tetragonal AuInS2 in I-42m by r²SCAN+rVV10 => bulk over shear modulus 3.27, longitudinal sound speed 2.53 km/s, transverse sound speed 1.18 km/s, mean sound speed 1.33 km/s, Debye temperature 135 K, minimum lattice thermal conductivity 0.32 W/(m K)
monoclinic Sc2HfZr3N6 in C2/m by r²SCAN => elastic constant (C11) 479 GPa, elastic constant (C12) 125 GPa, elastic constant (C13) 145 GPa, elastic constant (C22) 479 GPa, elastic constant (C23) 145 GPa, elastic constant (C33) 460 GPa
Rb3Ag3MgBr8 in R-3m by r²SCAN+rVV10 => electron mass (in the ab plane) 0.32 m_e, electron mass (along c) 0.35 m_e
tetragonal KMnAs in P4/nmm by r²SCAN+rVV10 => electron mass (in the ab plane) 1.4 m_e, electron mass (along c) 1.3 m_e
TiMnRu2 in P4/mmm by r²SCAN => density of states within about 0.2 eV of the Fermi level 0.461 states/eV per atom, mean Fermi velocity 4.547 10⁵ m/s, spin polarisation near the Fermi level 56.93 %, largest spin moment on one atom 3.557 μB
cubic WFeSn in F-43m by r²SCAN => gap slope with pressure 0.9 meV/GPa, calculated gap slope with log volume -0.18 eV, calculated least direct gap slope with log volume -1.99 eV, hydrostatic bulk modulus 203 GPa
orthorhombic ZnGa6Al in Amm2 by r²SCAN => resistivity times mean free path along worst axis 10.5 ×10⁻¹⁶ Ω m²
Pb(111) bonded to BP(110) (zinc blende structure) by r²SCAN+rVV10 (remark: this method failed its lab check) => work of separation 0.88 J/m², work of adhesion (at most twice the metal's surface energy) 0.88 J/m², contact angle 27 degrees
Sc4Hf3O12 in P-1, interstitial Ga by r²SCAN, against HSE06's band edges => defect's donor level, below the conduction-band bottom 1.28 eV, defect's acceptor level, above the valence-band top 4.74 eV, defect's deepest level, from the nearer band edge 1.62 eV
trigonal NaYZnCl6 in P-31c by r²SCAN+rVV10 => field gradient Vzz (Zn) -0.21 ×10²¹ V/m², field gradient's asymmetry (Zn) 0.00, quadrupole coupling size (Zn) 0.614 MHz, highest NQR line (Zn) 0.184 MHz, field gradient Vzz (Cl) -6.73 ×10²¹ V/m², field gradient's asymmetry (Cl) 0.73
tetragonal TiCoNi2 in I4/mmm by r²SCAN => site moments (Ti) -0.35 μB, site moments (Co) 1.51 μB, site moments (Ni) 0.37 μB
orthorhombic SrMgMnO3 in Imm2 by r²SCAN+U => shear modulus 64 GPa, Young's modulus 162 GPa